Compound; Space group; Method; Volume of the conventional unit cell (Z = 2) [Å³]
LuAuGe; P63mc; DFT-r2SCAN; 119.6